First-principles data

Li₂CuP (space group F-43m, cubic) / r2SCAN+rVV10, quasi-harmonic to first order / average linear CTE at 300 K (r2SCAN) 25.6 10⁻⁶/K / r2SCAN-calculated mean Grüneisen constant at 300 K 1.94 / thermal pressure coefficient αK_T at 300 K calculated with r²SCAN 5.75 MPa/K